Simulation summary

| formula | symmetry | method | remark | result | measured |
|---|---|---|---|---|---|
| LiCrSnCl6 | P-31c | r2SCAN+U | - | Weiss constant θ -7.1 K | - |
| NbV2Sn | Ama2 | DFT-r2SCAN | - | Weiss constant θ -469 K | - |
| CrVO2Br2 | Pmm2 | r2SCAN+U+rVV10 | - | Weiss constant θ 104 K | - |
| ZrTi5Al3 | P63/mcm | DFT-r2SCAN | - | Weiss constant θ 26 K | - |
| KCaTiCl6 | C2/c | r2SCAN+U+rVV10 | - | Weiss constant θ 0.54 K | - |
| CrRu2Zn | P4/mmm | DFT-r2SCAN | - | Weiss constant θ 487 K | - |
| Ba3LaNb2O9 | P-3m1 | DFT-r2SCAN | - | Weiss constant θ 17 K | - |
| CaCo2(PO4)2 | P-1 | r2SCAN+U | - | Weiss constant θ 1.1 K | - |
| Ag3Zn2F8 | C2/m | DFT-r2SCAN | - | Weiss constant θ 262 K | - |
| trigonal GdH3 | - | DFT-r2SCAN | - | Weiss constant θ -13 K | Curie-Weiss temperature = -3 K (polycrystal, inverse susceptibility) |
| Tl2TcCl4F2 | C2/m | r2SCAN+rVV10 | - | Weiss constant θ -38 K | - |
| PbVTeO6 | P-31c | DFT-r2SCAN | - | Weiss constant θ -39 K | - |
| Sr2LaRuO6 | C2/m | DFT-r2SCAN | - | Weiss constant θ -155 K | - |
| AgMgF4 | P21/c | DFT-r2SCAN | - | Weiss constant θ 0.12 K | - |
| Zr2Co2Sn | Cmmm | DFT-r2SCAN | With all its spins parallel, the crystal lies 22 meV per spin above this order in r2SCAN, which is far more than in the model. So its spins don't follow the model, and none of these values can be relied on | Weiss constant θ 423 K | - |
| Rb2LaGdO4 | P-3m1 | DFT-r2SCAN | - | Weiss constant θ -21 K | - |
| Hf3Zr3FeAl2 | P-62m | DFT-r2SCAN | - | Weiss constant θ 263 K | - |
| C14H16FeN2O6 | P21/c | r2SCAN+rVV10 | - | Weiss constant θ -1.6 K | - |
| Ni2Rh6Pt | C2/m | DFT-r2SCAN | - | Weiss constant θ 320 K | - |
| Ti2V2Ga | C2/m | DFT-r2SCAN | With all its spins parallel, the crystal lies 54 meV per spin above this order in r2SCAN, which is far less than in the model. So its spins don't follow the model, and none of these values can be relied on | Weiss constant θ -762 K | - |
| NaNiGaF6 | P42nm | r2SCAN+U | - | Weiss constant θ -2.5 K | - |
| Ca2Fe2Si2C | C2/m | DFT-r2SCAN | The state that began with all its spins parallel has lost its moments, and lies 14 meV per spin above this order in r2SCAN, which is far less than parallel spins do in the model. So its spins don't follow the model, and none of these values can be relied on | Weiss constant θ -578 K | - |
| LaCrSi | Pnma | DFT-r2SCAN | - | Weiss constant θ -218 K; fastest spin-wave speed 54 km s⁻¹; velocity of the slowest spin waves 41 km s⁻¹ | - |
| LaFeRhGe2 | I-4m2 | DFT-r2SCAN | - | Weiss constant θ -467 K | - |
| Ti3Te2Se2 | C2/m | DFT-r2SCAN | - | Weiss constant θ 92 K | - |
| elpasolite-type (NH4)2NaCrF6 | - | r2SCAN+U | - | Weiss constant θ -0.96 K | - |
| Li3Co3(PO4)4 | P1 | r2SCAN+U | - | Weiss constant θ -61 K | - |
| Ca2PtIrO6 | C2/m | DFT-r2SCAN | - | Weiss constant θ -66 K | - |
| Cs2Ni3F8 | C2/m | r2SCAN+U | - | Weiss constant θ 1.1 K | - |
| Al2TiCl8 | C2/c | r2SCAN+U+rVV10 | - | Weiss constant θ -3.1 K | - |
| K2LiCrCl6 | P-3m1 | r2SCAN+U+rVV10 | - | Weiss constant θ -11 K | - |
| BaLuFe4O7 | P21 | DFT-r2SCAN | - | Weiss constant θ -338 K | - |